According to r2SCAN meta-GGA, Hf3Zn3C in Fd-3m has a calculated band gap with spin-orbit coupling of 0.00 eV.
At the r2SCAN meta-GGA level, Ti2Cr2C3 in R-3m (no spin) shows a density of 5.61 g/cm³, a cohesive energy of 6.06 eV/atom and a states at Fermi level of 0.692 per eV per atom.